Simulation summary

Task: estimate the DFT-r2SCAN result for Ir2 S1 Sb2 Te1 (P2₁).
Answer: volume of the conventional unit cell 247.9 Å³ and number of formula units Z 2